DFT results

We ran DFT-PBEsol on RuCoAl2 [P4/mmm] and found that its unit-cell volume is 49.12 Å³ and its number of atoms in the cell is 4.
We ran MACE-MPA-0 (machine-learned potential) on Co2Ag3Cu2 [C2/m] and found that its unit-cell volume (Z = 2) is 202.3 Å³ and its volume per atom is 14.45 Å³.